| Formula | Symmetry | Functional | Cell volume [Å³] | Number of atoms in the cell |
|---|---|---|---|---|
| VWIrAu | Pmmm | r2SCAN+rVV10 | 58.77 | 4 |